According to DFT (LDA), trigonal SnAlTe3 (space group P-31m) has a cell volume of 304.9 Å³ and a number of atoms in the cell of 10.